First-principles data

Calculations on a Ti (11-20) contact to single-layer WSe₂ with r2SCAN+rVV10 (remark: the sheet didn't stay whole) yield an unrelaxed separation energy per unit area of 1.85 J/m2, an interface distance d of 2.31 Å, a contact work function of 3.28 eV and a change in vacuum level upon adsorption of the 2D material of 0.852 eV.